Simulation summary

At the HSE06 + SOC level, electrons in RbNbB2O6 (Pmn21) shows a maximum S²σ/τ at 300 K of 8.6 ×10¹⁰ W/(m K² s), a maximum S²σ/τ at 600 K of 22 ×10¹⁰ W/(m K² s) and a maximum S²σ/τ at 900 K of 35 ×10¹⁰ W/(m K² s).

At the r2SCAN + SOC level, holes in the valence band of Cs2CdSe2O6 (R-3m, no. 166) (remark: The holes are so heavy that they may hop rather than move in bands, which the calculation assumes) shows a maximum S²σ/τ at 300 K of 21 ×10¹⁰ W/(m K² s), a maximum S²σ/τ at 600 K of 22 ×10¹⁰ W/(m K² s) and a maximum S²σ/τ at 900 K of 22 ×10¹⁰ W/(m K² s).

At the HSE06 + SOC level, electrons in tetragonal Ruddlesden-Popper Sr3Hf2O7 (I4/mmm) shows a maximum S²σ/τ at 300 K of 5.7 ×10¹⁰ W/(m K² s), a maximum S²σ/τ at 600 K of 15 ×10¹⁰ W/(m K² s) and a maximum S²σ/τ at 900 K of 32 ×10¹⁰ W/(m K² s).

At the r2SCAN + SOC level, holes in the valence band of InZn3CuS5 (P1, no. 1) (remark: The undoped crystal's own electrons and holes change the coefficient by 10 μV/K or more up to 10¹⁸ per cm³ at 900 K, and the second set's often at heavier doping and lower temperature too. Those values hang on the gap, and on giving electrons and holes the same relaxation time. r2SCAN usually makes a gap too narrow. HSE06 gives these bands a gap of 2.18 eV) shows a maximum S²σ/τ at 300 K of 6.9 ×10¹⁰ W/(m K² s), a maximum S²σ/τ at 600 K of 15 ×10¹⁰ W/(m K² s) and a maximum S²σ/τ at 900 K of 17 ×10¹⁰ W/(m K² s).

At the HSE06 + SOC level, holes in Sr2ZnAsP (Cmc21) shows a peak thermoelectric power factor per relaxation time at 300 K for a thermopower magnitude of 100 μV/K or more of 4.1 ×10¹⁰ W/(m K² s) and a peak thermoelectric power factor per relaxation time at 600 K for a thermopower magnitude of 100 μV/K or more of 16 ×10¹⁰ W/(m K² s).

At the r2SCAN + SOC level, conduction electrons in In2Zn5S8 (I-4m2, no. 119) shows a maximum S²σ/τ at 300 K of 1.8 ×10¹⁰ W/(m K² s), a maximum S²σ/τ at 600 K of 4.9 ×10¹⁰ W/(m K² s) and a maximum S²σ/τ at 900 K of 10 ×10¹⁰ W/(m K² s).

According to r2SCAN + SOC, holes in the valence band of Nb3ZrO6 (R-3, no. 148) (remark: The undoped crystal's own electrons and holes change the coefficient by 10 μV/K or more up to 10¹⁸ per cm³ at 900 K, and the second set's often at heavier doping and lower temperature too. Those values hang on the gap, and on giving electrons and holes the same relaxation time. r2SCAN usually makes a gap too narrow. HSE06 gives these bands a gap of 1.93 eV) has a maximum S²σ/τ at 300 K of 6.7 ×10¹⁰ W/(m K² s), a maximum S²σ/τ at 600 K of 12 ×10¹⁰ W/(m K² s) and a maximum S²σ/τ at 900 K of 12 ×10¹⁰ W/(m K² s).

According to r2SCAN + SOC, conduction electrons in ScNH3Cl3 (P-1, no. 2) (remark: The electrons are so heavy that they may hop rather than move in bands, which the calculation assumes) has a maximum S²σ/τ at 300 K of 5.7 ×10¹⁰ W/(m K² s), a maximum S²σ/τ at 600 K of 5.5 ×10¹⁰ W/(m K² s) and a maximum S²σ/τ at 900 K of 5.5 ×10¹⁰ W/(m K² s).

According to HSE06 + SOC, holes in the valence band of SrLiSb (Pnma, no. 62) has a maximum S²σ/τ at 300 K of 3.1 ×10¹⁰ W/(m K² s), a maximum S²σ/τ at 600 K of 10 ×10¹⁰ W/(m K² s) and a maximum S²σ/τ at 900 K of 18 ×10¹⁰ W/(m K² s).

At the r2SCAN + SOC level, electrons in Ba3GeO5 (I4/mcm) shows a maximum S²σ/τ at 300 K of 16 ×10¹⁰ W/(m K² s), a maximum S²σ/τ at 600 K of 30 ×10¹⁰ W/(m K² s) and a maximum S²σ/τ at 900 K of 37 ×10¹⁰ W/(m K² s).

At the r2SCAN + SOC level, holes in SrAg2SnSe2S2 (C2) (remark: The undoped crystal's own electrons and holes change the coefficient by 10 μV/K or more up to 10¹⁸ per cm³ at 600 K and up to 10¹⁹ at 900 K, and the second set's often at heavier doping and lower temperature too. Those values hang on the gap, and on giving electrons and holes the same relaxation time. r2SCAN usually makes a gap too narrow. HSE06 gives these bands a gap of 0.83 eV) shows a maximum S²σ/τ at 300 K of 3.0 ×10¹⁰ W/(m K² s), a maximum S²σ/τ at 600 K of 8.3 ×10¹⁰ W/(m K² s) and a maximum S²σ/τ at 900 K of 15 ×10¹⁰ W/(m K² s).

According to HSE06 + SOC, conduction electrons in delafossite RhCuO2 (R-3m, no. 166) has a maximum S²σ/τ at 300 K of 21 ×10¹⁰ W/(m K² s), a maximum S²σ/τ at 600 K of 57 ×10¹⁰ W/(m K² s) and a maximum S²σ/τ at 900 K of 99 ×10¹⁰ W/(m K² s).

At the r2SCAN + SOC level, holes in the valence band of Zn2SrP2 (P-3m1, no. 164) (remark: The undoped crystal's own electrons and holes change the coefficient by 10 μV/K or more up to 10¹⁸ per cm³ at 900 K, and the second set's often at heavier doping and lower temperature too. Those values hang on the gap, and on giving electrons and holes the same relaxation time. r2SCAN usually makes a gap too narrow. HSE06 gives these bands a gap of 1.45 eV) shows a maximum S²σ/τ at 300 K of 7.0 ×10¹⁰ W/(m K² s), a maximum S²σ/τ at 600 K of 24 ×10¹⁰ W/(m K² s) and a maximum S²σ/τ at 900 K of 45 ×10¹⁰ W/(m K² s).

According to HSE06 + SOC, holes in the valence band of NbGaSr2O6 (I4/m, no. 87) has a maximum S²σ/τ at 300 K of 29 ×10¹⁰ W/(m K² s), a maximum S²σ/τ at 600 K of 60 ×10¹⁰ W/(m K² s) and a maximum S²σ/τ at 900 K of 78 ×10¹⁰ W/(m K² s).

According to r2SCAN + SOC, conduction electrons in GeNb2O6 (C2/c, no. 15) has a maximum S²σ/τ at 300 K of 14 ×10¹⁰ W/(m K² s) and a maximum S²σ/τ at 600 K of 21 ×10¹⁰ W/(m K² s).

According to r2SCAN + SOC, conduction electrons in AuScSi (P-6m2, no. 187) (remark: The undoped crystal's own electrons and holes change the coefficient by 10 μV/K or more up to 10²¹ per cm³ at 300 K, up to 10²¹ at 600 K and up to 10²¹ at 900 K, and the second set's often at heavier doping and lower temperature too. Those values, of which some even have their sign reversed, hang on the overlap, and on giving electrons and holes the same relaxation time. r2SCAN can close a real gap. HSE06 gives these bands no gap) has a maximum S²σ/τ at 300 K of 3.9 ×10¹⁰ W/(m K² s), a maximum S²σ/τ at 600 K of 4.1 ×10¹⁰ W/(m K² s) and a maximum S²σ/τ at 900 K of 1.6 ×10¹⁰ W/(m K² s).

At the r2SCAN + SOC level, holes in the valence band of ordered Hf0.5Zr0.5O2 (P-4m2, no. 115) shows a maximum S²σ/τ at 300 K of 53 ×10¹⁰ W/(m K² s), a maximum S²σ/τ at 600 K of 92 ×10¹⁰ W/(m K² s) and a maximum S²σ/τ at 900 K of 110 ×10¹⁰ W/(m K² s).

According to HSE06 + SOC, conduction electrons in Ca3Si9B36C (R3m, no. 160) has a maximum S²σ/τ at 300 K of 5.1 ×10¹⁰ W/(m K² s), a maximum S²σ/τ at 600 K of 12 ×10¹⁰ W/(m K² s) and a maximum S²σ/τ at 900 K of 20 ×10¹⁰ W/(m K² s).

At the r2SCAN + SOC level, holes in SrIn2N2 (P63/mmc) (remark: The undoped crystal's own electrons and holes change the coefficient by 10 μV/K or more up to 10¹⁹ per cm³ at 900 K, and the second set's often at heavier doping and lower temperature too. Those values hang on the gap, and on giving electrons and holes the same relaxation time. r2SCAN usually makes a gap too narrow. HSE06 gives these bands a gap of 1.12 eV) shows a maximum S²σ/τ at 300 K of 8.2 ×10¹⁰ W/(m K² s) and a maximum S²σ/τ at 600 K of 16 ×10¹⁰ W/(m K² s).

According to HSE06 + SOC, holes in the valence band of Y4N2Se2S (C2/m, no. 12) has a maximum S²σ/τ at 300 K of 7.0 ×10¹⁰ W/(m K² s), a maximum S²σ/τ at 600 K of 21 ×10¹⁰ W/(m K² s) and a maximum S²σ/τ at 900 K of 38 ×10¹⁰ W/(m K² s).

At the r2SCAN + SOC level, holes in the valence band of cesium hydrosulfide (I4/m, no. 87) shows a maximum S²σ/τ at 300 K of 14 ×10¹⁰ W/(m K² s), a maximum S²σ/τ at 600 K of 34 ×10¹⁰ W/(m K² s) and a maximum S²σ/τ at 900 K of 42 ×10¹⁰ W/(m K² s).

At the r2SCAN + SOC level, holes in the valence band of rubidium tetrafluoroaurate (I4/mcm, no. 140) (remark: The holes are so heavy that they may hop rather than move in bands, which the calculation assumes) shows a maximum S²σ/τ at 300 K of 8.1 ×10¹⁰ W/(m K² s), a maximum S²σ/τ at 600 K of 5.5 ×10¹⁰ W/(m K² s) and a maximum S²σ/τ at 900 K of 4.0 ×10¹⁰ W/(m K² s).

At the r2SCAN + SOC level, holes in InSe3 (P1) (remark: The undoped crystal's own electrons and holes change the coefficient by 10 μV/K or more up to 10¹⁹ per cm³ at 900 K, and the second set's often at heavier doping and lower temperature too. Those values, of which some even have their sign reversed, hang on the gap, and on giving electrons and holes the same relaxation time. r2SCAN usually makes a gap too narrow. HSE06 gives these bands a gap of 1.38 eV) shows a maximum S²σ/τ at 300 K of 13 ×10¹⁰ W/(m K² s), a maximum S²σ/τ at 600 K of 20 ×10¹⁰ W/(m K² s) and a maximum S²σ/τ at 900 K of 23 ×10¹⁰ W/(m K² s).

At the r2SCAN + SOC level, holes in ZrOF2 (Pca21) shows a maximum S²σ/τ at 300 K of 9.6 ×10¹⁰ W/(m K² s), a maximum S²σ/τ at 600 K of 27 ×10¹⁰ W/(m K² s) and a maximum S²σ/τ at 900 K of 38 ×10¹⁰ W/(m K² s).